cubic double perovskite Sr2GaTaO6 / r2SCAN meta-GGA / cell volume (40 atoms): 491.6 Å³ / volume per atom: 12.29 Å³
CuNiCo4S8 in No. 216 / MACE-MPA-0 (machine-learned potential) / unit-cell volume (Z = 4): 835.7 Å³ / volume per atom: 14.92 Å³
SiS2 in Pna21 / PET-OMAD-S+D3(BJ) (machine-learned potential) / unit cell volume (Z = 4): 241.1 Å³
Cd3SnP2S2 in No. 123 / r2SCAN+rVV10 / cell volume V (8 atoms): 163.4 Å³
Fe2Rh3 in No. 139 / r2SCAN meta-GGA / conventional cell volume: 136.5 Å³ / number of formula units Z: 2 / volume per atom: 13.65 Å³
Bi7TiRu16O48 in No. 162 / r2SCAN meta-GGA / cell volume (Z = 1): 888.5 Å³
C14H20N2NaO2P in Cc / r2SCAN+rVV10 / volume of the conventional unit cell: 1517 Å³ / number of formula units Z: 4
CdSr2O3 in No. 15 / DFT (PBEsol) / cell volume: 369.6 Å³ / number of atoms in the cell: 24
Cs2TeI6 in No. 225 / PBE+D3 / cell volume (36 atoms): 1598 Å³ / volume per atom: 44.39 Å³
RbScBr3 in No. 194 / r2SCAN+rVV10 / cell volume (10 atoms): 305.1 Å³
Ta2Pd in I4/mcm / SevenNet-l3i5 (machine-learned potential) / unit cell volume: 213.7 Å³ / number of formula units Z: 4
Na6TaNbSe8 in Pm / HSE06 hybrid DFT / volume of the unit cell (16 atoms): 521.8 Å³
MoNiSi4 in No. 12 / DFT (PBEsol) / unit cell volume: 170.6 Å³ / number of formula units Z: 2
Mo4TeSSe6 in No. 8 / BEEF-vdW / cell volume V: 539.6 Å³ / number of atoms in the cell: 24
L12 TaIr3 in No. 221 / DFT (PBEsol) / volume of the conventional unit cell: 58.65 Å³ / number of formula units Z: 1
NbPt3 in I4/mmm / DFT (PBEsol) / cell volume V (8 atoms): 123.0 Å³ / volume per atom: 15.38 Å³